Calculated properties

compound & symmetry & theory & result \\
\hline
IrPb & No. 194 & r2SCAN+rVV10 & unit cell volume (Z = 2) 83.61 Å³; volume per atom 20.90 Å³ \\
Nb₇Sn & No. 229 & PBE & unit cell volume (Z = 2) 296.0 Å³; volume per atom 18.50 Å³ \\
RbInS₂ & No. 140 & MACE-MPA-0 (machine-learned potential) & unit cell volume (16 atoms) 462.6 Å³ \\
BaSrCoVO₆ & No. 216 & PBEsol & unit cell volume (40 atoms) 446.1 Å³ \\